[r²SCAN with HSE06 band edges] beta-Ga2O3 [C2/m], interstitial Ga, in the growth that favours it most: defect formation energy ΔH_D,q (q = +3, E_F = E_V) = -5.85 eV